Simulation summary

Formula & Symmetry & Theory & Valence-band hole effective mass within the ab plane [mₑ] & Hole effective mass along the c axis [mₑ] \\
\hline
K2MgZnF6 & P4/mmm & DFT-r2SCAN & 9.8 & 0.84 \\